crystal; space group; case; theory; density of electronic states g(E) within roughly 0.4 eV on either side of the Fermi level [states/eV per atom]
CaMgGa2; P4/mmm; aluminum replacing magnesium (AlMg), 1 of 8 replaced; HSEsol; 0.284